Calculations on orthorhombic Ti$_3$AuAl$_2$ intermetallic in Cmmm with r2SCAN meta-GGA yield a convex hull distance ΔE$_{hull}$ of 0.0 meV atom⁻¹, an E$_{coh}$ of 4.61 eV/atom, a N(E$_F$) of 0.52 per eV per atom, a γ$_{bare}$ of 7.38 mJ/(mol K²), a calculated density of 6.68 g/cm3 and a formation enthalpy with spin-orbit coupling of -0.519 eV/atom.
With r2SCAN meta-GGA, we obtain for monoclinic Sc$_2$Mn$_3$Co intermetallic in C2/m a convex hull distance ΔE$_{hull}$ of 26 meV atom⁻¹, an E$_{coh}$ of 3.91 eV/atom, a N(E$_F$) of 0.75 per eV per atom, a γ$_{bare}$ of 10.62 mJ/(mol K²) and a calculated density of 5.61 g/cm3.
Calculations on hexagonal barium palladium arsenide BaPdAs in P6$_3$/mmc with r2SCAN+rVV10 yield a convex hull distance ΔE$_{hull}$ of 0.0 meV atom⁻¹, an E$_{coh}$ of 4.31 eV/atom, a N(E$_F$) of 0.61 per eV per atom, a γ$_{bare}$ of 4.35 mJ/(mol K²) and a calculated density of 6.85 g/cm3.
Calculations on rhombohedral magnesium zirconium nitride MgZr$_2$N in R$\bar{3}$m with r2SCAN meta-GGA yield a convex hull distance ΔE$_{hull}$ of 62 meV atom⁻¹, an E$_{coh}$ of 5.44 eV/atom, a N(E$_F$) of 0.67 per eV per atom, a γ$_{bare}$ of 6.36 mJ/(mol K²) and a calculated density of 5.08 g/cm3.
With r2SCAN+rVV10, we obtain for triclinic CoGd$_4$At$_5$ in P$\bar{1}$ a convex hull distance ΔE$_{hull}$ of 0.0 meV atom⁻¹, a N(E$_F$) of 0.14 per eV per atom, a γ$_{bare}$ of 3.2 mJ/(mol K²), a calculated density of 8.07 g/cm3 and a formation enthalpy with spin-orbit coupling of -0.904 eV/atom.
Calculations on orthorhombic Zn$_2$Au$_2$YLa$_2$Si$_4$ in Immm with r2SCAN meta-GGA yield a convex hull distance ΔE$_{hull}$ of 79 meV atom⁻¹, an E$_{coh}$ of 4.36 eV/atom, a N(E$_F$) of 0.37 per eV per atom, a γ$_{bare}$ of 9.7 mJ/(mol K²), a calculated density of 7.41 g/cm3 and a formation enthalpy with spin-orbit coupling of -0.697 eV/atom.
With r2SCAN meta-GGA, we obtain for body-centered cubic Ra a convex hull distance ΔE$_{hull}$ of 0.0 meV atom⁻¹, an E$_{coh}$ of 1.46 eV/atom, a N(E$_F$) of 1.02 per eV per atom, a γ$_{bare}$ of 2.41 mJ/(mol K²) and a calculated density of 5.17 g/cm3. Experimentally, it has a cohesive energy of 38.2 kcal/mol and a density of 5.5 g/cm³ (bcc, 293.15 K).
Calculations on tetragonal Ti$_4$NbRh$_5$ intermetallic in P4/mmm with r2SCAN meta-GGA yield a convex hull distance ΔE$_{hull}$ of 37 meV atom⁻¹, an E$_{coh}$ of 5.98 eV/atom, a N(E$_F$) of 0.66 per eV per atom, a γ$_{bare}$ of 15.5 mJ/(mol K²) and a calculated density of 8.88 g/cm3.
With r2SCAN meta-GGA, we obtain for orthorhombic IrPt$_5$ intermetallic in Cmmm a convex hull distance ΔE$_{hull}$ of 55 meV atom⁻¹, an E$_{coh}$ of 5.87 eV/atom, a N(E$_F$) of 1.62 per eV per atom, a γ$_{bare}$ of 22.98 mJ/(mol K²), a calculated density of 21.39 g/cm3 and a formation enthalpy with spin-orbit coupling of 0.055 eV/atom.
Calculations on orthorhombic yttrium gold silicide Y$_2$Au$_3$Si in Pmm2 with r2SCAN meta-GGA yield a convex hull distance ΔE$_{hull}$ of 50 meV atom⁻¹, an E$_{coh}$ of 4.73 eV/atom, a N(E$_F$) of 0.40 per eV per atom, a γ$_{bare}$ of 5.70 mJ/(mol K²), a calculated density of 10.54 g/cm3 and a formation enthalpy with spin-orbit coupling of -0.901 eV/atom.
With r2SCAN meta-GGA, we obtain for orthorhombic Ti$_3$Ga$_2$Al intermetallic in Cmmm a convex hull distance ΔE$_{hull}$ of 6 meV atom⁻¹, an E$_{coh}$ of 4.39 eV/atom, a N(E$_F$) of 0.65 per eV per atom, a γ$_{bare}$ of 9.12 mJ/(mol K²) and a calculated density of 5.49 g/cm3.
With r2SCAN meta-GGA, we obtain for tetragonal CaZr$_4$Ir$_5$ intermetallic in P4/mmm a convex hull distance ΔE$_{hull}$ of 60 meV atom⁻¹, an E$_{coh}$ of 6.86 eV/atom, a N(E$_F$) of 0.65 per eV per atom, a γ$_{bare}$ of 15.2 mJ/(mol K²), a calculated density of 12.29 g/cm3 and a formation enthalpy with spin-orbit coupling of -0.798 eV/atom.
With r2SCAN meta-GGA, we obtain for Ca2Au4Ga3Al in P-4m2 a convex hull distance ΔE$_{hull}$ of 2 meV atom⁻¹, an E$_{coh}$ of 3.63 eV/atom, a N(E$_F$) of 0.37 per eV per atom, a γ$_{bare}$ of 8.8 mJ/(mol K²), a calculated density of 9.08 g/cm3 and a formation enthalpy with spin-orbit coupling of -0.652 eV/atom.
With r2SCAN meta-GGA, we obtain for orthorhombic calcium palladium nitride Ca$_2$PdN in Cmcm a convex hull distance ΔE$_{hull}$ of 117 meV atom⁻¹, an E$_{coh}$ of 4.01 eV/atom, a N(E$_F$) of 0.18 per eV per atom, a γ$_{bare}$ of 1.76 mJ/(mol K²) and a calculated density of 4.40 g/cm3.
With r2SCAN meta-GGA, we obtain for VFeAs2 in No. 26 a convex hull distance ΔE$_{hull}$ of 37 meV atom⁻¹, an E$_{coh}$ of 4.11 eV/atom, a N(E$_F$) of 0.40 per eV per atom, a γ$_{bare}$ of 3.72 mJ/(mol K²) and a calculated density of 6.87 g/cm3.
With r2SCAN meta-GGA, we obtain for tetragonal AgAu$_4$Zn$_3$ intermetallic in I4/mmm a convex hull distance ΔE$_{hull}$ of 16 meV atom⁻¹, an E$_{coh}$ of 2.80 eV/atom, a N(E$_F$) of 0.23 per eV per atom, a γ$_{bare}$ of 4.24 mJ/(mol K²), a calculated density of 14.07 g/cm3 and a formation enthalpy with spin-orbit coupling of -0.187 eV/atom.